First-principles data

K3Pu2S6Zr (C2/m) / r2SCAN+rVV10 / E above hull: 9 meV atom⁻¹ / cohesive energy: 4.78 eV per atom / density of states at the Fermi level: 0.39 per eV per atom / bare electronic specific heat coefficient γ: 10.9 mJ/(mol K²) / ρ_calc: 4.85 g/cm³ / formation energy E_f calculated with spin–orbit coupling (SOC): -1.885 eV per atom
αII-vanadyl phosphate (VO(PO4)) / r2SCAN+rVV10 / C_v(50 K): 14.7 J/(mol K) / C_v(100 K): 41.3 J/(mol K) / C_v(200 K): 83.3 J/(mol K) / C_v(298 K): 110.6 J/(mol K) / C_v(600 K): 149.8 J/(mol K) / C_v(1000 K): 164.5 J/(mol K)